[SCAN] tetragonal Mo2 V1 (space group I4/mmm): volume of the unit cell = 88.28 Å³, number of atoms in the cell = 6, volume per atom = 14.71 Å³
[MACE-MPA-0 (machine-learned potential)] MgCuO2 (space group Amm2): volume of the conventional unit cell (8 atoms) = 89.47 Å³, volume per atom = 11.18 Å³